Computed values

[hybrid DFT (HSE06)] Na5MoO4N (Cmcm): calculated band gap = 4.10 eV